[r2SCAN meta-GGA] CNSeI [Pnma, #62]: magnetic moment per formula unit = 0.00 μB
[r2SCAN meta-GGA] Sr4Sn2MoO10 [P21/c]: magnetic moment per formula unit = 0.00 μB